First-principles data

crystal & symmetry & theory & result \\
\hline
tetragonal ZnPtSe2 & P42/mmc & r²SCAN+rVV10 & unit cell volume 175.7 Å³; number of formula units Z 2; volume per atom 21.96 Å³ \\
Heusler MnPd2Sb & - & SevenNet-0 (machine-learned potential) & unit cell volume (16 atoms) 271.9 Å³ \\
Ge2Hg2STe3 & P4/mmm & GGA-PBEsol & unit cell volume 201.8 Å³; number of formula units Z 1; volume per atom 25.23 Å³ \\
tetragonal Ca2CoO2Cl2 & I4/mmm & GGA-PBEsol & unit cell volume 216.9 Å³; number of atoms in the cell 14; volume per atom 15.49 Å³ \\
NaYSe2 & R-3m & GGA-PBEsol & unit cell volume (hexagonal axes) 298.9 Å³; number of formula units Z 3; volume per atom 24.91 Å³ \\
anatase-type ZrO2 & I41/amd & rigid-ion Morse (force field) & unit cell volume (Z = 4) 171.0 Å³ \\
hexagonal NaBeP & P63/mmc & GGA-PBEsol & unit cell volume 101.3 Å³; number of formula units Z 2; volume per atom 16.89 Å³ \\
tetragonal Hf2W & I4/mmm & GGA-PBEsol & unit cell volume (6 atoms) 115.6 Å³ \\
tetragonal MgZn4O5 & I4/mmm & rigid-ion Morse (force field) & unit cell volume 183.0 Å³; number of formula units Z 2; volume per atom 9.148 Å³ \\
monoclinic Ca2NdNbO6 & Pc & HSE & unit cell volume (20 atoms) 267.6 Å³; volume per atom 13.38 Å³ \\
trigonal sodium hexachloropalladate(IV) & P-31m & r²SCAN+rVV10 & unit cell volume (9 atoms) 207.0 Å³; volume per atom 23.00 Å³ \\
monoclinic CoSiTe4 & P2/c & r²SCAN+rVV10 & unit cell volume (Z = 2) 292.7 Å³ \\
cubic silicon & Ia-3 & DFT-LDA & unit cell volume (16 atoms) 283.7 Å³; volume per atom 17.73 Å³ \\
vacancy-ordered double perovskite rubidium hexachloroplatinate & Fm-3m & GGA-PBEsol & unit cell volume (36 atoms) 965.7 Å³ \\
tetragonal Ga2InPAs2 & I-4m2 & GGA-PBEsol & unit cell volume (12 atoms) 281.9 Å³ \\
orthorhombic LiLaGeS4 & Ama2 & r²SCAN+rVV10 & unit cell volume (28 atoms) 623.8 Å³ \\
hexagonal KYS2 & P63/mmc & PET-OMat-S (machine-learned potential) & unit cell volume (Z = 2) 209.6 Å³ \\
tetragonal WRu3 & P4/mmm & HSE & unit cell volume (4 atoms) 55.66 Å³ \\
orthorhombic CuCo3Ni2 & Amm2 & GGA-PBEsol & unit cell volume (12 atoms) 126.6 Å³; volume per atom 10.55 Å³ \\
tetragonal RuGaAl & P4/nmm & r²SCAN & unit cell volume (6 atoms) 83.04 Å³ \\
rhombohedral Bi2SiTe5 & R-3m & r²SCAN+rVV10 & unit cell volume (hexagonal axes) 755.8 Å³; number of atoms in the cell 24 \\
tetragonal Cu2GaBSe4 & I-4 & GGA-PBEsol & unit cell volume (Z = 2) 302.6 Å³ \\
orthorhombic TaNb2MoCo2 & Fmm2 & HSE & unit cell volume 354.8 Å³; number of formula units Z 4 \\
Sb2SeS2 & Pnma & r²SCAN+rVV10 & unit cell volume 562.0 Å³; number of atoms in the cell 20 \\
cubic Ti3Zn & Pm-3m & GGA-PBEsol & unit cell volume 62.12 Å³; number of atoms in the cell 4 \\
hexagonal CsScCl3 & P63/mmc & r²SCAN & unit cell volume (Z = 2) 290.2 Å³ \\
KTe & Pbam & GGA-PBEsol & unit cell volume (8 atoms) 273.2 Å³ \\
tetragonal cadmium telluride & P42/mnm & MS-PBEl & unit cell volume 299.5 Å³; number of atoms in the cell 8; volume per atom 37.44 Å³ \\
LaTiO3 & P-3m1 & SevenNet-0 (machine-learned potential) & unit cell volume (Z = 2) 131.6 Å³; volume per atom 13.16 Å³ \\
monoclinic Cs3NaAu3 & C2/m & r²SCAN & unit cell volume 1067 Å³; number of atoms in the cell 28; volume per atom 38.10 Å³ \\
Sn2Pb3Si3 & Cmm2 & HSE & unit cell volume 490.8 Å³; number of atoms in the cell 16 \\
Al2Te3 & Cc & r²SCAN+rVV10 & unit cell volume 637.6 Å³; number of atoms in the cell 20 \\